First-principles data

According to r2SCAN meta-GGA, Li10Ag2O7 in I-4m2 has a magnetic moment of 0.00 μB per formula unit. According to r²SCAN+U+rVV10, SrCaFe2O4 in I-42m, no. 121 has a magnetic moment of 0.00 μB per formula unit. At the r2SCAN meta-GGA level, RbCoO2 in Cmcm, no. 63 shows a magnetic moment of 0.00 μB per formula unit. At the r²SCAN+rVV10 level, Y4Mg3Sn in R-3m, no. 166 shows a magnetic moment of 0.00 μB per formula unit. According to r2SCAN meta-GGA, Sr2AuSb in Fm-3m has a magnetic moment of 0.00 μB per formula unit. According to r2SCAN meta-GGA, Sc5Ga2Sb2 in Cmce, no. 64 has a magnetic moment of 0.92 μB per formula unit. According to LDA (VWN), L10 NiPt in P4/mmm, no. 123 has a magnetic moment of 0.70 μB per formula unit. At the DFT (PBE) level, D019 WIr3 in P63/mmc shows a magnetic moment of 0.00 μB per formula unit. At the r2SCAN meta-GGA level, Ba3Cu2Ga in Cmcm shows a magnetic moment of 0.00 μB per formula unit. According to DFT-LDA, RhNiCu in P3m1 has a magnetic moment of 0.82 μB per formula unit. At the DFT (PBEsol) level, K2CoF2Br2 in C2/m, no. 12 shows a magnetic moment of 3.00 μB per formula unit. At the r2SCAN meta-GGA level, Zr2ZnN in P63/mmc, no. 194 shows a magnetic moment of 0.00 μB per formula unit. At the r²SCAN+U+rVV10 level, AgCu2PdCl6 in P-1 shows a magnetic moment of 1.0 μB per formula unit. At the vdW-DF-C09 level, CoPt3Ni2Si3 in P3m1, no. 156 (remark: another spin order may be lower) shows a magnetic moment of 1.87 μB per formula unit. At the r²SCAN+rVV10 level, Ba12Ga3AlTe2O24 in Pm, no. 6 shows a magnetic moment of 0.00 μB per formula unit. According to DFT (PBE), Co3Cu3Sn2 in Pmm2, no. 25 (remark: another spin order may be lower) has a magnetic moment of 2.57 μB per formula unit.